Simulation summary

According to r²SCAN, WMnRuGa (F-43m) has a mean Bader basin volume (W) of 14.5 Å³, a mean Bader basin volume (Mn) of 11.3 Å³, a mean Bader basin volume (Ru) of 16.2 Å³ and a mean Bader basin volume (Ga) of 11.5 Å³.

According to r²SCAN, Ca6CuZn5 (#65) has an interband ε2 (0.5 eV) of 54, an interband ε2 (0.75 eV) of 16, an interband ε2 (1 eV) of 7.4, an interband ε2 (1.25 eV) of 4.8, an interband ε2 (1.5 eV) of 3.9 and an interband ε2 (2 eV) of 5.7.

According to DD-RSH-CAM, interstitial Ba (Ba_i) in Ba3HfF10 (#63) (remark: further charges may be stable) has a transition level above valence band (+2/+1) of 9.30 eV, a transition level below conduction band (+2/+1) of 3.26 eV, a transition level above valence band (+1/0) of 10.33 eV and a transition level below conduction band (+1/0) of 2.23 eV.

At the r2SCAN+U level, Ba2AgWO6 (#87) (remark: the crystal is unstable) shows an energy to give off O2 of -0.29 eV per molecule.

According to r2SCAN+rVV10, La2AgGaSe5 (#36) has a formation energy of -1.51 eV/atom.

At the r2SCAN with HSE06's shift level, Se57Ge26Sb17 glass (remark: a learned potential made the glass) shows a refractive index at 1550 nm of 3.086.

At the r²SCAN level, Y2Pt2Ge (C2/c) shows a field gradient Vzz (Y) of 4.42 ×10²¹ V/m², a field gradient's asymmetry (Y) of 0.91, a field gradient Vzz (Ge) of 3.56 ×10²¹ V/m², a field gradient's asymmetry (Ge) of 0.31, a quadrupole coupling size (Ge) of 16.9 MHz and a highest NQR line (Ge) of 2.79 MHz.

At the r2SCAN + SOC level, electrons in BiSiTe3 (R-3) (remark: The undoped crystal's own electrons and holes change the coefficient by 10 μV/K or more up to 10¹⁸ per cm³ at 600 K and up to 10¹⁹ at 900 K, and the second set's often at heavier doping and lower temperature too. Those values hang on the gap, and on giving electrons and holes the same relaxation time. r2SCAN usually makes a gap too narrow. HSE06 gives these bands a gap of 0.39 eV) shows a highest power factor over relaxation time (with a coefficient of at least 100 microvolt per K, 300 K) of 2.4 ×10¹⁰ W/(m K² s) and a highest power factor over relaxation time (with a coefficient of at least 100 microvolt per K, 600 K) of 12 ×10¹⁰ W/(m K² s).

At the HSE06+BSE level, CdBe7S5Se3 (#156) shows a binding energy of the lowest direct exciton of 0.414 eV and an energy of the lowest bright exciton of 2.443 eV.

According to r2SCAN+U, barium manganese fluoride (BaMnF4) (#36) has a mean Bader basin volume (Ba) of 24.2 Å³, a mean Bader basin volume (Mn) of 10.0 Å³ and a mean Bader basin volume (F) of 15.4 Å³.

According to r²SCAN, ZnBeS2 (#31) has a highest phonon frequency of 610 cm-1, a highest longitudinal phonon frequency at gamma of 610 cm-1, a mean phonon frequency of 302 cm-1, a Debye temperature of the mean phonon frequency of 580 K, a widest phonon gap of 70 cm-1 and a zero point energy of 56.2 meV/atom.

At the r2SCAN+rVV10 level, BaSr3Pt2 (C2/m) shows an elastic constant (C44) of 8.5 GPa, an elastic constant (C55) of 8.3 GPa, an elastic constant (C66) of 11.3 GPa, an elastic constant (C15) of 4.0 GPa, an elastic constant (C25) of 1.1 GPa and an elastic constant (C35) of 5.5 GPa.

At the HSE06 + SOC level, p-type carriers in Zn2SnGeAs4 (#82) shows a Seebeck coefficient at 900 K (doping 1e+18 per cm³) of 581 μV/K, a Seebeck coefficient at 900 K (doping 1e+19 per cm³) of 421 μV/K, a Seebeck coefficient at 900 K (doping 1e+20 per cm³) of 237 μV/K and a Seebeck coefficient at 900 K (doping 1e+21 per cm³) of 101 μV/K.

At the LDA level, CuAu2SbSe4 (#82) (remark: doubtful: it includes the strain energy of another functional's geometry) shows a formation energy of 0.03 eV/atom.

According to HSE06, Cr on the Ta site (CrTa) in HfZrTaS6 (#156) (1 in 4) (remark: doubtful) has a net spin moment of the cell of 3.81 μB.

At the PBEsol level, W2MoVTe8 (P3m1) (remark: doubtful: the moment doesn't fit the electron count, so bands are partly filled on this k-mesh) shows a calculated gap between filled and empty levels of 0.000 eV.

At the GW (G0W0@r2SCAN) level, La2CuCoO6 (R-3) shows a distance between the two spins' valence tops of 0.00 eV, a distance between the two spins' conduction bottoms of 0.03 eV, a quasiparticle weight at valence top of 0.60 and a quasiparticle weight at conduction bottom of 0.58.

At the r2SCAN+rVV10 level, Ge3N4 (10-10)/BaHfN2 (001) shows a work of separation of 1.87 J/m², a shortest distance across of 1.80 Å and an interface dipole of 2.35 eV.

At the r²SCAN level, La3AlO6 (Cmc21) (at 300 K) shows a frequency below which heat is carried (50%) of 48 cm-1 and a frequency below which heat is carried (90%) of 207 cm-1.

According to r²SCAN, Ca2Pd12As7 (#147) has a resistivity times mean free path along worst axis of 25.7 ×10⁻¹⁶ Ω m².

According to r2SCAN+rVV10, P21/c TaON(11-1) on Pa-3 MgSe2(100) has a work of separation of 0.63 J/m², a shortest distance across of 2.08 Å and an interface dipole of -0.39 eV.

According to r2SCAN + SOC, electrons in the conduction band of SnP2S6 (#146) has a Seebeck coefficient at 600 K (doping 1e+18 per cm³) of -619 μV/K, a Seebeck coefficient at 600 K (doping 1e+19 per cm³) of -424 μV/K, a Seebeck coefficient at 600 K (doping 1e+20 per cm³) of -253 μV/K and a Seebeck coefficient at 600 K (doping 1e+21 per cm³) of -114 μV/K.

According to r²SCAN, LaLuSeS (#8) has a lattice constant a of 6.907 Å, a lattice constant b of 3.985 Å, a lattice constant c of 7.268 Å, a density of 7.435 g/cm³, a mean distance to the nearest neighbour of 2.775 Å and a mean distance from Lu to its 6 nearest neighbours of 2.757 Å.

At the EV93 level, Ir on the Co site (IrCo) (next to 6 Co, 3 Cu and 3 Ni) in Co4NiCu2 (#160) (25% Ir) shows a density of states within about 0.4 eV of the Fermi level of 0.988 states/eV per atom, a spin polarisation near the Fermi level of -52.43 %, a net spin moment of the cell of 6.176 μB and a largest spin moment on one atom of 1.782 μB.